{"compound": "In3Al3PAs5", "space_group": "R3", "system": "Hg substituting for Al (site 3 of 3), 1 in 6", "method": "HSE", "calculated maximum bandgap in the neighbourhood of the Fermi energy [eV]": 1.227, "calculated HOMO-LUMO gap [eV]": 0.000}
{"compound": "AgCuF₃", "space_group": "Pbam", "method": "r2SCAN+U", "largest spin magnetic moment in an atom-centered sphere [Bohr magnetons]": 0.79, "E(best non-AM order) − E(best AM order) [meV per magnetic atom]": -25}
{"compound": "Ir₂₁AlCd₂", "space_group": "Immm", "method": "HSE", "density of electronic states g(E) within roughly 0.4 eV on either side of the Fermi level [states/eV per atom]": 0.592}
{"compound": "Sr₂Ir₄SbAs₃", "space_group": "P4̄m2", "method": "r²SCAN", "⟨V_Bader⟩(Sr) [Å3]": 17.1, "⟨V_Bader⟩(Ir) [Å3]": 22.3, "⟨V_Bader⟩(Sb) [Å3]": 18.8, "⟨V_Bader⟩(As) [Å3]": 17.7}
{"compound": "MnCoGe", "space_group": "P3m1", "method": "r²SCAN", "maximum phonon wavenumber [cm-1]": 302, "phonon band centre [cm-1]": 183, "Debye temperature from the first moment of the phonon density of states [K]": 351, "widest gap in the phonon density of states [cm-1]": 0, "zero-point energy (ZPE) [meV per atom]": 34.0, "specific heat at constant volume at 298 K [kJ/(kg K)]": 0.373}
{"compound": "non-crystalline Sn₁₁Ge₃₂Te₂₈Se₂₉", "method": "r2SCAN+rVV10", "remark": "a learned potential made the glass; this method failed its lab check; its conductivities tend to be low", "AF thermal conductivity at 300 K [W/m-K]": 0.160, "heat diffusivity at 300 K [mm²/s]": 0.121}
{"compound": "ordered FeGe₀.₂Si₀.₈", "space_group": "P2₁2₁2₁", "method": "PBEsol+DMFT at 600 K with a fixed double counting", "spectral weight on magnetic ions normalised to the total at the poorer edge of the DMFT energy gap, assigned 0 if there is no gap or a broad band sets it [%]": 0.00}
{"compound": "NiPt₅P", "space_group": "P4/mmm", "method": "r²SCAN", "cohesive energy per atom [eV/atom]": 5.45, "theoretical density [g/cm^3]": 17.09, "formation enthalpy with spin-orbit coupling [eV/atom]": -0.222}
{"compound": "La2MnPd4As3", "space_group": "P-4m2", "method": "r²SCAN", "absolute value of the nuclear quadrupole coupling constant of manganese [MHz]": 11.0, "highest NQR transition frequency for Mn [MHz]": 3.31}
{"compound": "diamond-cubic Ge", "system": "H at an interstitial site neighboring substitutional Sn", "method": "r²SCAN", "ε(−1/+1) − Ev [eV]": 0.24}
{"compound": "Er₆YS₈", "space_group": "Fm3̄m", "method": "r2SCAN+rVV10", "volume per atom [A^3/atom]": 21.2}
{"compound": "CuZn₂InSe₄", "space_group": "Cm", "method": "HSE", "calculated band gap Eg [eV]": 1.01}